At the r²SCAN with HSE06 band edges level, a Ta substitutional on W in dirubidium tungstate (space group C2/m) (remark: further charges may be stable) shows a no. of unpaired e⁻ (charge +1) of 0.00, a no. of unpaired e⁻ (charge 0) of 1 and a no. of unpaired e⁻ (charge -1) of 0.00.

At the r²SCAN with HSE06 band edges level, a missing N atom in ordered Sc0.25Al0.75N (space group Cm) (site 2a at 0.3 0 0.29) (remark: further charges may be stable) shows a no. of unpaired e⁻ (charge +3) of 0.00, a no. of unpaired e⁻ (charge +2) of 1, a no. of unpaired e⁻ (charge +1) of 0.00, a no. of unpaired e⁻ (charge 0) of 1, a no. of unpaired e⁻ (charge -1) of 0.00 and a no. of unpaired e⁻ (charge -2) of 1.

According to r²SCAN with HSE06 band edges, O vacancy in Ga3VO7 (space group R3m) (site 9b at 0.2 0.8 0.77) (remark: further charges may be stable; The perfect crystal gains by a distortion that a defect or a carrier set off in another calculation, so it is probably unstable at 0 K, and these numbers are for the undistorted form) has a no. of unpaired e⁻ (charge +2) of 0.00, a no. of unpaired e⁻ (charge +1) of 1 and a no. of unpaired e⁻ (charge 0) of 0.00.

At the r²SCAN+rVV10 with HSE06 band edges level, Br on S's site in Ba3ThSe5S2 (space group Imm2) shows a no. of unpaired e⁻ (charge +1) of 0.00, a no. of unpaired e⁻ (charge 0) of 1 and a no. of unpaired e⁻ (charge -1) of 0.00.